Simulation summary

With r²SCAN, we obtain for cubic LiNiRhGe (space group No. 216) a total spin moment per formula unit of 0.00 μB.
Calculations on MgMnNi2N (space group P4/mmm) with LDA+SOC (remark: another spin order may be lower) yield a total spin moment per formula unit of 1.06 μB.
Calculations on hexagonal DyHg3 (space group No. 194) with r²SCAN (remark: 4f moments left out) yield a total spin moment per formula unit of 0.00 μB.
Calculations on monoclinic ScWO4 (space group No. 13) with r2SCAN+U yield a total spin moment per formula unit of 0.00 μB.
Calculations on ε-LiV2O5 with PBEsol (remark: another spin order may be lower) yield a total spin moment per formula unit of 0.98 μB.
With r2SCAN+rVV10, we obtain for Zn3Al2Te6 (space group C2) a total spin moment per formula unit of 0.00 μB.
With r²SCAN, we obtain for CdCoO2 (space group R-3m) a total spin moment per formula unit of 0.00 μB.
Calculations on rhombohedral Co2Mn3O8 (space group No. 160) with r²SCAN yield a total spin moment per formula unit of 5.00 μB.
With r²SCAN, we obtain for monoclinic KHf4Nb2N9 (space group No. 10) a total spin moment per formula unit of 0.00 μB.
Calculations on hexagonal MoSeF9 (space group No. 173) with r2SCAN+U+rVV10 (remark: the magnetic order is undecided) yield a total spin moment per formula unit of 1.00 μB.
Calculations on tetragonal ThCr4Al8 (space group No. 139) with r²SCAN yield a total spin moment per formula unit of 0.00 μB.
With r2SCAN+rVV10, we obtain for orthorhombic CuPd3O4 (space group No. 53) a total spin moment per formula unit of 0.00 μB.
Calculations on tetragonal YbMnRhGe2 (space group No. 119) with r²SCAN yield a total spin moment per formula unit of 0.00 μB.
Calculations on tetragonal VMnIr2 (space group No. 123) with WC (remark: other calculations of this phase find no net moment) yield a total spin moment per formula unit of 1.52 μB.
With PBE, we obtain for Rb2MnF6 (space group P63mc) a total spin moment per formula unit of 3.00 μB.
With r²SCAN, we obtain for orthorhombic Sc2CuGa3 (space group No. 25) a total spin moment per formula unit of 0.00 μB.
Calculations on hexagonal RbLa2Pt3As3 (space group No. 187) with r²SCAN yield a total spin moment per formula unit of 0.00 μB.
With r²SCAN, we obtain for hexagonal GeVS2 (space group No. 194) a total spin moment per formula unit of 0.00 μB.
Calculations on FeOCl (space group Pca21) with r2SCAN+rVV10 yield a total spin moment per formula unit of 0.00 μB.
With r²SCAN, we obtain for monoclinic Li2SrCr2Se5 (space group No. 13) (remark: the magnetic order is undecided) a total spin moment per formula unit of 6.0 μB.
Calculations on chromium germanium carbide MAX phase (space group No. 194) with r2SCAN+D3 (remark: in its own antiferromagnetic order) yield a total spin moment per formula unit of 0.00 μB.
With HSEsol, we obtain for tetragonal BaMg2CdTe4 (space group No. 121) a total spin moment per formula unit of 0.00 μB.
Calculations on trigonal vanadium trichloride (space group No. 162) with rVV10 (remark: another spin order may be lower) yield a total spin moment per formula unit of 2.0 μB.
Calculations on orthorhombic CoPd5 (space group No. 65) with TPSS (remark: doubtful: the cells may be in different spin or electronic states, so their differences needn't come from the stated change) yield a total spin moment per formula unit of 3.84 μB.
Calculations on orthorhombic Li2Ga2GeS6 (space group No. 43) with r²SCAN yield a total spin moment per formula unit of 0.00 μB.
With HSE06, we obtain for monoclinic Mn2Al3Ga3 (space group No. 10) (remark: another spin order may be lower) a total spin moment per formula unit of 6.18 μB.
Calculations on tetragonal CrTa7Nb8S8 (space group No. 99) with r2SCAN+rVV10 yield a total spin moment per formula unit of 0.00 μB.
With r²SCAN, we obtain for La5Fe2Ag (space group I4/mcm) a total spin moment per formula unit of 0.00 μB.
Calculations on hexagonal U3N5 (space group No. 194) with r²SCAN yield a total spin moment per formula unit of 3.00 μB.
Calculations on rhombohedral GaCrO3 (space group No. 161) with LDA yield a total spin moment per formula unit of 3.0 μB.
Calculations on orthorhombic Fe5Ir7 (space group No. 65) with r²SCAN yield a total spin moment per formula unit of 2.18 μB.
With HSE06, we obtain for monoclinic SrMg2NiF8 (space group No. 10) (remark: another spin order may be lower) a total spin moment per formula unit of 2.00 μB.